First-principles data

- TiC on 2.9 nm HfO2 and 0.4 nm SiO2, oxygen plane with 3 N, contact plane with 4 Ga, second plane with 3 B: Tsu-Esaki tunnelling with the PBEsol/HSE06 barrier and PBEsol band mass log10 of the gate leakage J_leak -7.79 A/cm²